DFT results

r2SCAN meta-GGA gives tetragonal Nb5W4Rh intermetallic in P4/mmm a unit cell volume of 167.0 Å³ and a number of formula units Z of 1.
r2SCAN meta-GGA predicts that orthorhombic TaNb2Mo intermetallic in Immm has a cell volume of 138.6 Å³ and a number of atoms in the cell of 8.
HSE06 hybrid DFT predicts that triclinic Pt4AsP6N in P1 has a unit cell volume of 180.3 Å³ and a number of atoms in the cell of 12.
WC gives triclinic Mg2Au4Se3S5 in P1 a conventional cell volume (14 atoms) of 281.8 Å³.
r2SCAN meta-GGA predicts that monoclinic Sr2SnO2S2 in C2/m has a unit-cell volume (14 atoms) of 279.3 Å³ and a volume per atom of 19.95 Å³.
PET-MAD-S 1.6 (machine-learned potential) gives rhombohedral CdZn4S4Te in R3m a conventional cell volume (hexagonal axes) of 671.6 Å³ and a number of atoms in the cell of 30.
r2SCAN+rVV10 predicts that NaH in Fm-3m has a volume of the conventional unit cell of 109.0 Å³, a number of formula units Z of 4 and a volume per atom of 13.63 Å³.
PET-OMat (a learned potential that was trained on PBE), at its own relaxed structure and not DFT's predicts that rock-salt BaO in Fm-3m has a conventional cell volume (Z = 4) of 176.5 Å³.
DFT (PBEsol) predicts that tetragonal nickel selenide (NiSe2) in I41/amd has a cell volume (24 atoms) of 458.0 Å³ and a volume per atom of 19.08 Å³.
DFT (PBEsol) gives delta′-LiAl3 in Pm-3m a conventional cell volume of 64.06 Å³ and a number of atoms in the cell of 4.
r2SCAN meta-GGA predicts that hcp La in P63/mmc has a cell volume of 75.97 Å³ and a number of atoms in the cell of 2.
vdW-DF3-opt1 predicts that SrRu2GeAs in I4mm has a conventional cell volume (10 atoms) of 188.6 Å³ and a volume per atom of 18.86 Å³.